Calculated properties

## ZrPtSi<sub>2</sub> (space group Pmn2<sub>1</sub>)
DFT (PBE) results
cell volume V: 127.5 Å³
number of formula units Z: 2
volume per atom: 15.94 Å³

## HfSn<sub>2</sub>Se<sub>6</sub> (space group P-3m1)
HSE06+D3(BJ) results
cell volume V: 219.2 Å³
number of atoms in the cell: 9

## V<sub>10</sub>Ge<sub>6</sub>B (space group P-31m)
r2SCAN meta-GGA results
cell volume V (17 atoms): 224.1 Å³
volume per atom: 13.18 Å³

## MgTlO<sub>6</sub>I (space group P312)
r2SCAN meta-GGA results
cell volume V: 109.2 Å³
number of atoms in the cell: 9

## Ag<sub>2</sub>InGaSe<sub>4</sub> (space group I-4)
DFT (PBE) results
cell volume V (16 atoms): 437.3 Å³
volume per atom: 27.33 Å³

## CoRu (space group Pm-3m)
RPBE results
cell volume V (Z = 1): 25.65 Å³

## KO<sub>3</sub>Br (space group R3m)
SevenNet-0 (machine-learned potential) results
cell volume V (hexagonal axes): 277.7 Å³
number of atoms in the cell: 15

## CaCu<sub>4</sub>O<sub>3</sub> (space group I4/mmm)
r2SCAN meta-GGA results
cell volume V (16 atoms): 183.7 Å³

## Ta<sub>3</sub>ZrW<sub>2</sub>C<sub>3</sub> (space group P3m1)
PET-OMat-S (machine-learned potential) results
cell volume V: 125.5 Å³
number of formula units Z: 1
volume per atom: 13.94 Å³

## TiCoGe (space group P6<sub>3</sub>mc)
r2SCAN meta-GGA results
cell volume V: 82.96 Å³
number of formula units Z: 2
volume per atom: 13.83 Å³

## In<sub>3</sub>P<sub>2</sub>As (space group C222)
GFN1-xTB (tight binding) results
cell volume V (Z = 4): 648.6 Å³
volume per atom: 27.03 Å³

## BaRuO<sub>4</sub> (space group I4<sub>1</sub>/a)
SevenNet-0 (machine-learned potential) results
remark: not the ground state
cell volume V: 418.0 Å³
number of atoms in the cell: 24

## fluorite-type CoSi2 (space group Fm-3m)
SG4 results
cell volume V: 149.4 Å³
number of formula units Z: 4
volume per atom: 12.45 Å³

## KLa2MnO5 (space group Immm)
HISS results
cell volume V (Z = 2): 272.5 Å³

## SbCH<sub>3</sub>Cl<sub>2</sub> (space group P2<sub>1</sub>/m)
r2SCAN+D4 results
cell volume V (Z = 2): 252.3 Å³
volume per atom: 18.02 Å³

## Ni12AlP3 (space group P4/mmm)
PET-MAD-S 1.6 (machine-learned potential) results
cell volume V (16 atoms): 166.3 Å³
volume per atom: 10.39 Å³